Computed values

When the cubic NaCl(110)/monoclinic Bi2Se3O10(110) interface, coincidence cell 2 is calculated with r2SCAN+rVV10, the ideal work of separation is 0.370 J/m^2, the minimum atom–atom distance between film and substrate is 2.18 Å and the interface dipole Δ is 0.260 eV.
When tetragonal Mn2NbTi3 in P4/mmm is calculated with r²SCAN, the unsigned quadrupole coupling constant (QCC) of Mn is 9.98 MHz and the highest ν_NQR(Mn) is 2.99 MHz.
When orthorhombic CrEuO3 in Pnma is calculated with r2SCAN+U, the density of electronic states at εF is 0.41 per eV per atom.
When tetragonal Bi3O4At in P4/mmm is calculated with r²SCAN, the zz component of the O electric-field-gradient tensor in its principal axis system is 5.60 ×10²¹ V/m², the ηQ(O) is 0.74, the unsigned quadrupole coupling constant (QCC) of O is 3.47 MHz, the highest ν_NQR(O) is 0.959 MHz, the zz component of the At electric-field-gradient tensor in its principal axis system is 26.2 ×10²¹ V/m² and the ηQ(At) is 0.00.
We ran r²SCAN on FeB4 in Pnnm and found that its 44 component of the elastic stiffness tensor in Voigt notation is 233 GPa, its 55 component of the elastic stiffness tensor in Voigt notation is 160 GPa and its 66 component of the elastic stiffness tensor in Voigt notation is 238 GPa.
We ran HSE on monoclinic CeSr2Cs3O6 in C2/m and found that its calculated minimum vertical gap between the valence and conduction bands is 0.43 eV.
We ran r²SCAN on tetragonal Ni6AsTe2 in I4mm (remark: metallic, and in good metals electrons carry most of the heat) and found that its Pugh's ratio B/G is 3.09, its longitudinal sound velocity is 4.30 km s⁻¹, its transverse sound velocity is 2.05 km s⁻¹, its Debye sound velocity vD is 2.30 km s⁻¹, its Debye temperature (ΘD) is 281 K and its minimum phonon thermal conductivity is 0.78 W/m-K.
When tetragonal InPt2Pr2 in P4/mbm is calculated with r²SCAN, the D(EF) with spin-orbit interaction is 0.63 per eV per atom.